- B2 Ba2 Ca1 S5 Se1 (Cm): SevenNet-l3i5+D3(BJ) (machine-learned potential) unit cell volume 529.0 Å³, number of atoms in the cell 22
- Br2 Cl4 Cs2 Pu1 (I4/mmm): r2SCAN+rVV10 unit cell volume 601.0 Å³, number of formula units Z 2, volume per atom 33.39 Å³
- Cr2 La3 N6 (I4/mmm): r2SCAN unit cell volume 296.6 Å³, number of formula units Z 2
- SrPd2In (R-3m): PBEsol unit cell volume (hexagonal axes) 280.3 Å³, number of formula units Z 3, volume per atom 23.36 Å³